Computed values

With r2SCAN+U, we obtain for AlFeF$_{5}$ [Immm] a Θ$_{CW}$ of -3.9 K.